{"compound": "hcp Zn", "space_group": "P63/mmc", "method": "revTPSS", "remark": "doubtful: it relaxed to a cell whose proportions differ from the given one's by over 8%", "cell volume [Å³]": 26.48, "number of atoms in the cell": 2}
{"compound": "MgGeS2", "space_group": "P4/mmm", "method": "LDA", "unit cell volume [Å³]": 71.06, "number of formula units Z": 1, "volume per atom [Å³]": 17.76}
{"compound": "CS2 (carbon disulfide)", "space_group": "R-3c", "method": "PET-MAD-S 1.6+D3(BJ) (machine-learned potential)", "cell volume V (hexagonal axes) [Å³]": 1867, "number of formula units Z": 24, "volume per atom [Å³]": 25.93}
{"compound": "MnSc2O4", "space_group": "Fd-3m", "method": "r²SCAN", "cell volume V [Å³]": 687.1, "number of formula units Z": 8}
{"compound": "LiLu2AgMg8S12", "space_group": "P2/m", "method": "r²SCAN", "cell volume (Z = 1) [Å³]": 445.9, "volume per atom [Å³]": 18.58}
{"compound": "Sn6SiS2O6", "space_group": "R3m", "method": "r²SCAN+rVV10", "unit-cell volume (hexagonal axes) [Å³]": 930.8, "number of atoms in the cell": 45}
{"compound": "Cs2NH2", "space_group": "C2", "method": "r²SCAN+rVV10", "conventional cell volume (Z = 2) [Å³]": 374.6}
{"compound": "Ti3ON", "space_group": "Imm2", "method": "r²SCAN", "volume of the unit cell (Z = 2) [Å³]": 111.9}
{"compound": "VNiPd", "space_group": "Pmmn", "method": "GGA-PBEsol", "cell volume (Z = 4) [Å³]": 149.9}
{"compound": "Pd3B2", "space_group": "P6_3/mmc", "method": "r²SCAN", "volume of the conventional unit cell (Z = 2) [Å³]": 119.2}
{"compound": "Y4TiGe3O14", "space_group": "R-3m", "method": "r²SCAN", "conventional cell volume (hexagonal axes) [Å³]": 741.8, "number of formula units Z": 3, "volume per atom [Å³]": 11.24}
{"compound": "YTiFe4", "space_group": "F-43m", "method": "GGA-PBEsol", "remark": "doubtful", "unit cell volume (Z = 4) [Å³]": 333.4}
{"compound": "SrMgAl2", "space_group": "R3m", "method": "SevenNet-l3i5 (machine-learned potential)", "cell volume V (hexagonal axes) [Å³]": 323.1, "number of formula units Z": 3}
{"compound": "CaMg2Sb2O8", "space_group": "P-3", "method": "MACE-MPA-0 (machine-learned potential)", "unit cell volume (Z = 1) [Å³]": 218.5}
{"compound": "CaPdZn", "space_group": "Pnma", "method": "r²SCAN", "conventional cell volume (12 atoms) [Å³]": 239.2}
{"compound": "C10H10N4NiS4", "space_group": "C2/c", "method": "r²SCAN+rVV10", "unit cell volume [Å³]": 1423, "number of formula units Z": 4}